RuGe2 (C2/m), (10-1) surface / r2SCAN meta-GGA / r2SCAN-calculated energy of nondissociative adsorption of H2O: -0.36 eV
Ca-Au-Ga compound Ca3Au4Ga4 (Immm, No. 71), (121)-oriented surface / r2SCAN meta-GGA / r2SCAN-calculated energy of nondissociative adsorption of H2O: -0.91 eV